Q: What does PET-OMat-S (machine-learned potential) give for Y$_{2}$Ir$_{4}$InGe$_{3}$ [P$\bar{4}$m2, No. 115]?
A: The elastic tensor component C$_{44}$ is 34.00 GPa, the Voigt-Reuss-Hill Poisson ratio ν$_{VRH}$ is 0.390, the speed of sound (longitudinal, polycrystalline) is 4.106 km/s, the polycrystalline transverse sound velocity is 1.744 km/s and the Debye temperature derived from elastic moduli is 220.5 K.

Q: What does r2SCAN meta-GGA give for RbPdAlF$_{6}$ [Pnma, No. 62] (at a temperature of 300 K)?
A: The median group velocity of heat-carrying phonons along the direction of highest thermal conductivity is 1.8 km/s and the median phonon lifetime (heat-carrying modes, κ$_{max}$ direction) is 0.51 ps.

Task: estimate the r²SCAN+rVV10 with HSE06 band edges result for AlAs(110) (F$\bar{4}$3m) grown on CaSe(100) (Fm$\bar{3}$m).
Answer: ΔE$_{v}$ (AlAs relative to CaSe) 0.317 eV and ΔE$_{c}$ (AlAs relative to CaSe) -0.549 eV

Q: What does r²SCAN+U give for Mg$_{30}$FeVO$_{32}$ [P4/mmm, No. 123]?
A: The calculated bandgap energy is 2.35 eV.

Q: What does HSE06 hybrid DFT give for a C substitutional on O in glassy Sc$_{2}$O$_{3}$ (avg. over sites) (remark: this method missed its lab check; a learned potential made the glass)?
A: The vertical defect level above E$_{v}$, charge state +1 to +2 is 1.70 eV, the vertical CTL (+1 → +2) depth from the CBM is 3.78 eV, the vertical defect level above E$_{v}$, charge state +1 to 0 is 4.47 eV, the vertical CTL (+1 → 0) depth from the CBM is 1.02 eV, the vertical defect level above E$_{v}$, charge state 0 to +1 is 1.96 eV and the vertical CTL (0 → +1) depth from the CBM is 3.53 eV.

Task: estimate the BEEF-vdW result for KAu$_{2}$PSe$_{4}$ [I222, No. 23] (at 6 gigapascals).
Answer: calculated minimum direct band gap 0.242 eV

Task: estimate the r2SCAN meta-GGA result for Ba$_{2}$Mg$_{5}$Zn$_{12}$ [R$\bar{3}$m, No. 166].
Answer: L* 88, a* (CIELAB colour) 0.00, yellowness (b*) 2 and CIELAB chroma 2

Q: What does r²SCAN+U give for NaFe3(SO4)2(OH)6 [C2]?
A: The electric field gradient (EFG) V$_{zz}$ at sodium nuclei is -0.70 ×10²¹ V/m², the η$_{Q}$(Na) is 0.03, the absolute value of eQV_zz/h at the sodium nucleus is 1.75 MHz, the max. NQR freq. (Na) is 0.876 MHz, the electric field gradient (EFG) V$_{zz}$ at sulfur nuclei is -1.55 ×10²¹ V/m² and the η$_{Q}$(S) is 0.01.

Task: estimate the r²SCAN+rVV10 result for Cs$_{2}$LiBiBr$_{6}$ [Fm$\bar{3}$m, No. 225].
Answer: bromine 4p band centre (filled states only, valence band top at zero) -1.34 eV

Q: What does r2SCAN meta-GGA give for ZrPdZn$_{11}$ [C2/m, No. 12]?
A: The (ρλ)_max (worst transport axis) is 19.1 ×10⁻¹⁶ Ω m².

Q: What does r²SCAN+U give for CaVO$_{2}$ [R$\bar{3}$m, No. 166]?
A: The vibrational Helmholtz free energy at 50 K is 61 meV/atom, the vibrational Helmholtz free energy at 100 K is 61 meV/atom, the vibrational Helmholtz free energy at 200 K is 54 meV/atom, the vibrational Helmholtz free energy at 298 K is 39 meV/atom, the vibrational Helmholtz free energy at 600 K is -43 meV/atom and the vibrational Helmholtz free energy at 1000 K is -208 meV/atom.

Q: What does HSE06 hybrid DFT give for a S substitutional on N complexed with a Si substitutional on Al in aluminium nitride (remark: at or just beyond a band edge in HSE06)?
A: The trap level E$_{t}$ − E$_{v}$ (-2/0) is 5.91 eV and the trap depth E$_{c}$ − E$_{t}$ (-2/0) is -0.31 eV.

Q: What does HSE06 hybrid DFT give for the (10$\bar{1}$0) facet of BiScWO$_{6}$ [P$\bar{3}$1c, No. 163] (outermost layer Sc (out of ScW), subsurface 2 O, 2 O, W (out of ScW) and 2 O, from the bulk band edges)?
A: The surface electron affinity (EA) is 2.55 eV.

Task: estimate the r2SCAN meta-GGA result for Ni$_{5}$SnSb [P4/mmm, No. 123].
Answer: incompressibility 162 GPa

Q: What does r2SCAN meta-GGA give for TiNbMoAl [F$\bar{4}$3m, No. 216]?
A: The number of electrons in occupied 3d states per Ti atom is 2.8, the mean energy of the filled titanium 3d states measured from the Fermi level is -1.80 eV, the number of electrons in occupied 4d states per Nb atom is 4.4, the mean energy of the filled niobium 4d states measured from the Fermi level is -2.09 eV, the number of electrons in occupied 4d states per Mo atom is 5.4 and the mean energy of the filled molybdenum 4d states measured from the Fermi level is -2.03 eV.

Task: estimate the GGA-PBEsol result for LiCuS [P6$_{3}$/mmc, No. 194].
Answer: calculated minimum direct band gap 0.934 eV

Task: estimate the r²SCAN's harmonic phonons result for BeZnSi2P4 [I-4].
Answer: band-gap ZPR (fixed lattice, r2SCAN phonons) -85 meV and phonon-induced bandgap shift ΔE$_{g}$ at T = 300 K (r2SCAN phonons, no thermal expansion) -136 meV

Q: What does r2SCAN meta-GGA give for CaCu$_{2}$AgAs$_{2}$ [P$\bar{3}$m1, No. 164]?
A: The ε$_{1}$ at 633 nm is 6.4 and the imaginary part of the relative permittivity at 633 nm is 8.2.

Q: What does HSE06 hybrid DFT give for CoN [F-43m] (-3% uniaxial strain along [110])?
A: The lowest optical-branch frequency at the BZ center (negative for an imaginary mode) is 656.3 cm⁻¹.

Q: What does r2SCAN meta-GGA give for Ga$_{5}$Sn$_{2}$ [C2/m, No. 12]?
A: The ε″ (interband, 0.5 eV) is 116, the ε″ (interband, 0.75 eV) is 85, the ε″ (interband, 1 eV) is 74, the ε″ (interband, 1.25 eV) is 56, the ε″ (interband, 1.5 eV) is 48 and the ε″ (interband, 2 eV) is 34.

Q: What does r2SCAN meta-GGA give for SrTiO3 [R-3]?
A: The ⟨q$_{Bader}$⟩(Sr) is 1.61 e, the ⟨q$_{Bader}$⟩(Ti) is 2.31 e and the ⟨q$_{Bader}$⟩(O) is -1.31 e.

Q: What does r2SCAN meta-GGA give for Ba$_{2}$Mg$_{3}$H$_{10}$ [C2/m, No. 12] (remark: without LO-TO splitting)?
A: The highest-frequency Γ mode without LO–TO splitting is 1418 cm⁻¹.

Q: What does r2SCAN meta-GGA give for PdCuAuAl [F-43m]?
A: The number of electrons in occupied 4d states per Pd atom is 9.4, the mean energy of the filled palladium 4d states measured from the Fermi level is -3.38 eV, the number of electrons in occupied 3d states per Cu atom is 9.8, the mean energy of the filled copper 3d states measured from the Fermi level is -2.70 eV, the number of electrons in occupied 5d states per Au atom is 9.6 and the mean energy of the filled gold 5d states measured from the Fermi level is -5.61 eV.

Q: What does r2SCAN meta-GGA give for BiMoO$_{4}$F [P2$_{1}$/c, No. 14]?
A: The C$_{46}$ is 6.0 GPa.